Calculations on monoclinic Al3Mn4Ti2C3 (space group C2/c) with r2SCAN meta-GGA yield a hull distance of 120 meV atom⁻¹, a cohesive energy per atom of 5.04 eV/atom, a total DOS at the Fermi energy of 0.41 per eV per atom, a band-structure Sommerfeld coefficient γ_band of 11.5 mJ/(mol K²) and a D_calc of 5.02 g/cm³. Calculations on monoclinic Y3Se4 (space group C2/m) with r²SCAN+rVV10 yield a hull distance of 0.0 meV atom⁻¹, a cohesive energy per atom of 5.59 eV/atom, a total DOS at the Fermi energy of 0.27 per eV per atom, a band-structure Sommerfeld coefficient γ_band of 4.48 mJ/(mol K²) and a D_calc of 5.14 g/cm³.